Simulation summary

r2SCAN meta-GGA run on Ta₃Ir₃RuAl (I4/mmm) finished: conventional cell volume = 489.0 Å³, number of formula units Z = 4, volume per atom = 15.28 Å³
r2SCAN meta-GGA run on MgZn₂O₃ (P3m1) finished: conventional cell volume (12 atoms) = 141.7 Å³